Simulation summary

CoPdO2 delafossite by r2SCAN+U -> real part ε1 of the complex permittivity for 633 nm light 6.5, ε2 at 633 nm 5.3
Rb4CdP2 in R-3m by TPSS -> computed largest spacing between adjacent energy levels near the Fermi level 0.884 eV, computed occupied-unoccupied gap 0.884 eV
La3Ni8Zn3 in Immm by r2SCAN -> absorptive part of the interband relative permittivity at 0.5 eV 79, absorptive part of the interband relative permittivity at 0.75 eV 40, absorptive part of the interband relative permittivity at 1 eV 36, absorptive part of the interband relative permittivity at 1.25 eV 32, absorptive part of the interband relative permittivity at 1.5 eV 24, absorptive part of the interband relative permittivity at 2 eV 22
orthorhombic Pd8Au2Te in Immm, #71 by HSE06 -> computed energy band gap 0.00 eV
hexagonal Be3TaN3 in P-6m2, #187, neutral N vacancy defect, nitrogen-rich environment by r2SCANh -> formation energy 4.55 eV
tetragonal Fe4Co3Ir in P4/mmm, #123 by r2SCAN with spin–orbit coupling -> μ₀M_spin 2.28 T
B1 magnesium oxide (100)/cubic strontium titanate (100) interface by r2SCAN+rVV10 with HSE06 band edges -> valence band lineup (MgO measured from SrTiO3) -0.34 eV, conduction band lineup (MgO measured from SrTiO3) 3.02 eV; vs measured: the interface of MgO with SrTiO3: valence band offset = 0 eV (in size)
SiTeCl in C2/m by r2SCAN -> Eg (r2SCAN, no SOC) 1.71 eV
triclinic CuSe6F2 in P-1, #2 by r2SCAN+rVV10 -> C11 22.4 GPa, C12 18.7 GPa, C13 8.5 GPa, C22 45.1 GPa, C23 21.1 GPa, C33 70.8 GPa
rhombohedral PdSnSe2 in R-3m, #166, (11-20) face, 3.9 Å thin film by rVV10 -> WF 4.68 eV
orthorhombic MoMn4C2 in Cmcm, #63 by r2SCAN -> magnetic moment per atom 0.00 Bohr magnetons per atom
HfTaPd6 in P63/mmc by r2SCAN -> free-carrier plasma energy without interband screening 2.93 eV, smallest eigenvalue of the unscreened plasma frequency tensor 2.32 eV, lowest volume plasmon energy Ep 9.68 eV, solar-weighted absorptance of an optically thick sample 44 %, daylight transmittance of a 10 nm film 9 %, width of the hyperbolic region 0.00 eV
PtSTe/ZrSSe bilayer by r2SCAN+rVV10 with HSE06 band edges (remark: unreliable, as it has next to no gap) -> conduction band lineup (PtSTe measured from ZrSSe) 0.967 eV
tetragonal Y2Ir3CuGe4 in P-4m2, #115, 193Ir Mössbauer spectroscopy by r2SCAN -> mean IS (vs. metallic Ir) 0.56 mm/s
RaAl2As2O7 in R32 by r2SCAN -> mean Bader charge on radium atoms 1.74 e, mean Bader charge on aluminum atoms 2.57 e, mean Bader charge on arsenic atoms 1.77 e, mean Bader charge on oxygen atoms -1.49 e
half-Heusler LiMgSb in F-43m by r2SCAN+rVV10 -> V/N 23.9 A^3/atom
monoclinic TiV2Cl6 in C2/m, #12 by r2SCAN+U+rVV10 shifted to the HSE06 gap -> refractive index at 589 nm for light polarized at 27° to a 1.87, principal index of refraction at λ = 589 nm with vibration direction 42° from c 1.98, refractive index along the b axis at 589 nm 2.02
tetragonal Hf4CuAg3Ge8 in I-42m, #121 by PET-OMAD-S (machine-learned potential) -> bulk modulus K 119 GPa
hexagonal NbS in P-6m2, #187 by HSE06 -> computed energy band gap 0.00 eV
monoclinic Pb2Nb2O3(SeO3)4 in C2/c, #15 by r2SCANh -> computed Eg^dir 3.81 eV
triclinic C5H16Cl2O9P2Zn in P-1, #2 by r2SCAN+rVV10 -> conduction-band effective mass at 9° from [111] 15 m_e, conduction-band effective mass at 12° from [10−1] 22 m_e, conduction-band effective mass at 19° from [1−10] 28 m_e
B1 lithium fluoride (100)/zircon-type NbBO4(110) stack by r2SCAN+rVV10 -> work of separation (WoS) 0.447 J/m2, shortest interfacial contact distance 2.00 Å, interface dipole -1.40 eV
hexagonal Na5V3F12 in P-62m, #189 by r2SCAN+U -> magnetic moment per atom 0.40 Bohr magnetons per atom
AgCuAl2O4 in P-6m2 by r2SCAN -> phonon contribution to the Helmholtz free energy (T = 50 K) 75 meV atom⁻¹, phonon contribution to the Helmholtz free energy (T = 100 K) 74 meV atom⁻¹, phonon contribution to the Helmholtz free energy (T = 200 K) 66 meV atom⁻¹, phonon contribution to the Helmholtz free energy (T = 298 K) 52 meV atom⁻¹, phonon contribution to the Helmholtz free energy (T = 600 K) -25 meV atom⁻¹, phonon contribution to the Helmholtz free energy (T = 1000 K) -181 meV atom⁻¹